First-principles data

HSE06+SOC run on gahnite (ZnAl2O4), electrons finished: Seebeck coefficient (1e+18 cm⁻³ doping, 900 K) = -510 μV/K, Seebeck coefficient (1e+19 cm⁻³ doping, 900 K) = -314 μV/K, Seebeck coefficient (1e+20 cm⁻³ doping, 900 K) = -137 μV/K
HSE06+SOC run on tetragonal ZnBeO2 [I-42d], holes finished: Seebeck coefficient (1e+18 cm⁻³ doping, 900 K) = 855 μV/K, Seebeck coefficient (1e+19 cm⁻³ doping, 900 K) = 657 μV/K, Seebeck coefficient (1e+20 cm⁻³ doping, 900 K) = 459 μV/K, Seebeck coefficient (1e+21 cm⁻³ doping, 900 K) = 267 μV/K